DFT results

Calculations on Li7V5O12 (C2/m) with r²SCAN+U yield a unit cell volume of 419.5 Å³ and a number of formula units Z of 2.

With DFT-LDA, we obtain for TiTaSi2 (Pmm2) a unit cell volume of 59.21 Å³ and a number of formula units Z of 1.